First-principles data

Bi₄B₁₈SeS₁₇ (space group P1)
functional: r2SCAN+rVV10
unit-cell volume: 1317 Å³
number of atoms in the cell: 80
volume per atom: 16.46 Å³

MnPdP (space group P6̄2m)
functional: r2SCAN
remark: not the ground state
volume of the unit cell (Z = 3): 131.4 Å³
volume per atom: 14.60 Å³

CaGa6Te10 (space group C2)
functional: r2SCAN+rVV10
unit-cell volume (68 atoms): 2167 Å³
volume per atom: 31.87 Å³

HgZn₂CdTe₄ (space group Pm)
functional: PET-MAD-S 1.6 (machine-learned potential)
unit cell volume: 253.9 Å³
number of atoms in the cell: 8

Cu₃AuAg₈ (space group C2/m)
functional: EAM (force field)
volume of the unit cell: 382.6 Å³
number of atoms in the cell: 24

KGaBr6 (space group P1)
functional: r2SCAN
unit cell volume: 300.7 Å³
number of atoms in the cell: 8

Fr₃FeF₆ (space group Fm3̄m)
functional: r2SCAN
unit cell volume: 893.9 Å³
number of formula units Z: 4
volume per atom: 22.35 Å³

perovskite LuGaO₃ (space group Pnma)
functional: r2SCAN+U
cell volume (20 atoms): 213.2 Å³

SrSnF₆ (space group P312)
functional: PBEsol
cell volume V: 137.5 Å³
number of atoms in the cell: 8
volume per atom: 17.19 Å³

BaPd₂Cu₃ (space group P6/mmm)
functional: r2SCAN
volume of the unit cell: 106.0 Å³
number of formula units Z: 1

In₂S₂Te (space group R3m)
functional: vdW-DF2
volume of the conventional unit cell (hexagonal axes): 429.5 Å³
number of formula units Z: 3

Ti₄Mo₂NiRh (space group P4/mmm)
functional: PBEsol
unit cell volume (8 atoms): 114.7 Å³